Simulation summary

Ag4S3 (I41/amd, no. 141)
functional: MACE-MPA-0 (machine-learned potential)
remark: without LO-TO splitting
highest-frequency Γ mode without LO–TO splitting: 333 cm⁻¹

Cs2PaCl6 (Fm-3m)
functional: r²SCAN+rVV10
remark: without LO-TO splitting
highest-frequency Γ mode without LO–TO splitting: 309 cm⁻¹

PdAuZn (I4mm, no. 107)
functional: HSE12s
remark: doubtful: it relaxed to a cell whose proportions differ from the given one's by over 8%; without LO-TO splitting
highest-frequency Γ mode without LO–TO splitting: 181 cm⁻¹

Ba3Ru2IrO9 (R-3m, no. 166)
functional: r²SCAN
remark: has imaginary modes; without LO-TO splitting
highest-frequency Γ mode without LO–TO splitting: 630 cm⁻¹

WPtRh (P4/nmm, no. 129)
functional: GGA-PBEsol
remark: without LO-TO splitting
highest-frequency Γ mode without LO–TO splitting: 239 cm⁻¹

CsZn4BiAs2 (P4/mmm, no. 123), uniaxial strain ∥ [001]: +2%
functional: HSE
remark: without LO-TO splitting
highest-frequency Γ mode without LO–TO splitting: 217 cm⁻¹

SrSbO2Cl (Cmcm, no. 63)
functional: r²SCAN
remark: without LO-TO splitting
highest-frequency Γ mode without LO–TO splitting: 607 cm⁻¹

PdSnS (Pca21, no. 29)
functional: PET-MAD-S 1.6 (machine-learned potential)
remark: without LO-TO splitting
highest-frequency Γ mode without LO–TO splitting: 303 cm⁻¹

WTi5 (R32, no. 155), with the lattice vectors of WAl5
functional: EAM (force field)
remark: doubtful: it relaxed to a cell whose proportions differ from the given one's by over 8%; without LO-TO splitting
highest-frequency Γ mode without LO–TO splitting: 292 cm⁻¹

ordered Mg0.25Hg0.75S (P3m1, no. 156)
functional: HSE
remark: without LO-TO splitting
highest-frequency Γ mode without LO–TO splitting: 350 cm⁻¹

RuNi3Ge2 (P4mm)
functional: GGA-PBEsol
remark: without LO-TO splitting
highest-frequency Γ mode without LO–TO splitting: 315 cm⁻¹

In4Al2NSbAs4 (Pm, no. 6), uniaxial strain ∥ [100]: +0.5%
functional: PET-MAD-S 1.6 (machine-learned potential)
remark: without LO-TO splitting
highest-frequency Γ mode without LO–TO splitting: 489 cm⁻¹

Mo2TaV3C4 (P-3m1, no. 164)
functional: GGA-PBEsol
remark: without LO-TO splitting
highest-frequency Γ mode without LO–TO splitting: 691 cm⁻¹

hexagonal dinickel silicide
functional: r²SCAN
remark: has imaginary modes; without LO-TO splitting
highest-frequency Γ mode without LO–TO splitting: 409 cm⁻¹

NiTe (R-3m), +1% uniaxial strain along [1-100]
functional: HSE06+D3(BJ)
remark: without LO-TO splitting
highest-frequency Γ mode without LO–TO splitting: 256 cm⁻¹

Ca3Fe2W2O12 (Pm)
functional: r²SCAN+U
remark: has imaginary modes; without LO-TO splitting
highest-frequency Γ mode without LO–TO splitting: 893 cm⁻¹

ordered Mg0.25Cd0.75S (Pmm2, no. 25)
functional: r²SCAN
remark: without LO-TO splitting
highest-frequency Γ mode without LO–TO splitting: 341 cm⁻¹

ZrSe2Br2 (P-1)
functional: PET-MAD-S 1.6+D3(BJ) (machine-learned potential)
remark: without LO-TO splitting
highest-frequency Γ mode without LO–TO splitting: 317 cm⁻¹

Y4FeGa12 (Im-3m)
functional: r²SCAN
remark: without LO-TO splitting
highest-frequency Γ mode without LO–TO splitting: 235 cm⁻¹

Mn2FeIn (P4/mmm, no. 123)
functional: GGA-PBEsol
remark: without LO-TO splitting
highest-frequency Γ mode without LO–TO splitting: 297 cm⁻¹

Ni2AgCu2Al5 (C2/m)
functional: EAM (force field)
remark: doubtful: it relaxed to a cell whose proportions differ from the given one's by over 8%; without LO-TO splitting
highest-frequency Γ mode without LO–TO splitting: 329 cm⁻¹

RuOCl2 (Immm)
functional: r²SCAN+rVV10
remark: without LO-TO splitting
highest-frequency Γ mode without LO–TO splitting: 684 cm⁻¹

CoPt3Al4 (R3), at 6 GPa
functional: EAM (force field)
remark: without LO-TO splitting
highest-frequency Γ mode without LO–TO splitting: 340 cm⁻¹

SrBi2O4 (C2/m), +1.5% biaxial strain in the (100) plane, other dimensions held
functional: PET-OMAD-S+D3(BJ) (machine-learned potential)
remark: without LO-TO splitting
highest-frequency Γ mode without LO–TO splitting: 650 cm⁻¹